r²SCAN+rVV10 predicts that monoclinic Rb$_{3}$NaU$_{2}$S$_{6}$ (C2/m, monoclinic) has a magnetic moment on the uranium atom of 1.95 μB. DFT-r2SCAN gives orthorhombic CrNi$_{5}$Ir$_{2}$ (Pbam, orthorhombic) a magnetic moment on the iridium atom of 0.26 μB. r²SCAN+U predicts that La2Mo2O7 (I41/a) has a magnetic moment on the molybdenum atom of 1.18 μB. r²SCAN+U predicts that triclinic La$_{4}$Co$_{3}$MnO$_{12}$ (P-1, triclinic) has a magnetic moment on the manganese atom of 2.76 μB. DFT-r2SCAN gives HfFeGe (P4/nmm) a magnetic moment on the hafnium atom of -0.05 μB and a magnetic moment on the iron atom of 2.74 μB. DFT-r2SCAN gives tetragonal MnNiCu$_{2}$ (P4/mmm, tetragonal) a magnetic moment on the manganese atom of 3.82 μB, a magnetic moment on the nickel atom of 0.66 μB and a magnetic moment on the copper atom of 0.12 μB. DFT-r2SCAN predicts that tetragonal Ta$_{2}$MoCo$_{9}$ (P4/mmm, tetragonal) has a magnetic moment on the tantalum atom of -0.25 μB and a magnetic moment on the molybdenum atom of -0.35 μB. DFT-r2SCAN predicts that trigonal MnFe$_{5}$Ge$_{3}$ (P-31m, trigonal) has a magnetic moment on the germanium atom of -0.06 μB. DFT-r2SCAN predicts that tetragonal La$_{2}$Sc$_{4}$Sn$_{3}$O$_{2}$ (I4/mmm, tetragonal) has a magnetic moment on the lanthanum atom of 0.12 μB and a magnetic moment on the scandium atom of 0.07 μB. DFT-r2SCAN predicts that orthorhombic PdPt (Pmmn, orthorhombic) has a magnetic moment on the palladium atom of 0.39 μB and a magnetic moment on the platinum atom of 0.51 μB. r²SCAN+U predicts that monoclinic BaCuCrF$_{7}$ (Cc, monoclinic) has a magnetic moment on the copper atom of -0.80 μB and a magnetic moment on the chromium atom of 2.36 μB. DFT-r2SCAN predicts that hexagonal Sc$_{2}$FeCo$_{3}$ (P6$_{3}$/mmc, hexagonal) has a magnetic moment on the scandium atom of -0.44 μB, a magnetic moment on the iron atom of 2.74 μB and a magnetic moment on the cobalt atom of 1.68 μB.